Simulation summary

We ran DFT-r2SCAN on La1 S3 Sc1 (Pnma, No. 62) and found that its CV at 50 K is 27.0 J/(mol K), its CV at 100 K is 67.5 J/(mol K), its CV at 200 K is 103.5 J/(mol K), its CV at 298 K is 114.5 J/(mol K), its CV at 600 K is 122.0 J/(mol K) and its CV at 1000 K is 123.5 J/(mol K).
When Bi2 Fe1 O6 Sn1 (P2_1/c, No. 14) is calculated with r2SCAN+U, the CV at 50 K is 48 J/(mol K), the CV at 100 K is 104 J/(mol K), the CV at 200 K is 176 J/(mol K), the CV at 298 K is 208 J/(mol K), the CV at 600 K is 238 J/(mol K) and the CV at 1000 K is 245 J/(mol K).
When Al1 S2 Tl1 (C2/c, No. 15) is calculated with r2SCAN+rVV10, the CV at 50 K is 36.4 J/(mol K), the CV at 100 K is 56.4 J/(mol K), the CV at 200 K is 79.2 J/(mol K), the CV at 298 K is 88.4 J/(mol K), the CV at 600 K is 96.8 J/(mol K) and the CV at 1000 K is 98.8 J/(mol K).
When Cl8 Cu1 Ga2 (P2_1/c, No. 14) is calculated with r2SCAN+rVV10, the CV at 50 K is 102 J/(mol K), the CV at 100 K is 170 J/(mol K), the CV at 200 K is 231 J/(mol K), the CV at 298 K is 252 J/(mol K), the CV at 600 K is 268 J/(mol K) and the CV at 1000 K is 272 J/(mol K).